Computed values

BaY$_{6}$Si$_{3}$B$_{6}$O$_{24}$F$_{2}$ in P3m1 was studied in an estimate of Ce³⁺'s light (r2SCAN+U ΔSCF and a learned potential's force constants), where its predicted full width at half maximum of each of the two Ce³⁺ emission sub-bands at room temperature equals 215 meV.